r2SCANh predicts that CdMgGe$_{2}$P$_{4}$ (I-4) has a total spin moment of 0.00 μB per formula unit.
HSE gives Zn$_{3}$P$_{2}$O$_{8}$ (C2) a total spin moment of 0.00 μB per formula unit.
GGA-PBEsol gives NiAu$_{6}$V (P4/mmm) a total spin moment of 0.00 μB per formula unit.
r²SCAN predicts that Ga$_{2}$Co$_{2}$RhIrHf$_{2}$ (P-4m2) (remark: another spin order may be lower) has a total spin moment of 2.02 μB per formula unit.
r²SCAN predicts that IrNi$_{3}$Ge$_{4}$ (P2$_{1}$/m) has a total spin moment of 0.00 μB per formula unit.
r2SCAN+rVV10 gives MoO$_{10}$P$_2$Ti (C2/c) a total spin moment of 0.00 μB per formula unit.
GGA-PBEsol gives VSnTe4 (P3m1) (remark: another spin order may be lower) a total spin moment of 1.55 μB per formula unit.
WC predicts that ilmenite (FeTiO$_{3}$) has a total spin moment of 4.0 μB per formula unit.
GGA-PBEsol gives DyKTe2 (R-3m) (remark: other calculations of this phase find no net moment) a total spin moment of 4.93 μB per formula unit.
r²SCAN gives Hg$_{2}$Li$_{10}$S$_{7}$ (Fmm2) a total spin moment of 0.00 μB per formula unit.
HSE gives HfTe$_{4}$ (P4/mcc) a total spin moment of 0.00 μB per formula unit.
r²SCAN gives WY$_{2}$N$_{4}$ (Pc) a total spin moment of 0.00 μB per formula unit.
r²SCAN gives Ga$_{2}$SbP$_{3}$O$_{12}$ (C2) a total spin moment of 0.00 μB per formula unit.
r²SCAN predicts that VTaCuO$_{6}$ (P1) (remark: not the ground state) has a total spin moment of 1.00 μB per formula unit.
r²SCAN predicts that Mn$_{3}$Ta$_{3}$Sb$_{2}$ (Pmm2) (remark: another spin order may be lower) has a total spin moment of 7.63 μB per formula unit.
r²SCAN predicts that Ho$_{5}$Li$_{3}$S$_{8}$ (R-3m) (remark: 4f moments left out) has a total spin moment of 0.00 μB per formula unit.
r²SCAN gives Sn6GeAs7 (R-3) a total spin moment of 0.00 μB per formula unit.
r²SCAN gives Fe$_{2}$BaO$_{4}$ (P6$_{3}$22) a total spin moment of 0.00 μB per formula unit.
GGA-PBE gives CdCs$_{3}$Br$_{5}$ (I4/mcm) a total spin moment of 0.00 μB per formula unit.
GGA-PBEsol predicts that Ga$_{3}$Mn$_{2}$ (P-3m1) has a total spin moment of 3.24 μB per formula unit.
GGA-PBE predicts that Ba2ZrMnO6 (P4/mmm) (remark: another spin order may be lower) has a total spin moment of 3.02 μB per formula unit.
GGA-PBEsol predicts that Ni$_{12}$PtFe$_{2}$Mn (R-3m) (remark: another spin order may be lower) has a total spin moment of 16.05 μB per formula unit.
HSE predicts that half-Heusler ZnLiN has a total spin moment of 0.00 μB per formula unit.
r2SCAN+rVV10 predicts that Mo$_{2}$In$_{3}$Te$_{4}$Se$_{3}$ (P-6) has a total spin moment of 0.00 μB per formula unit.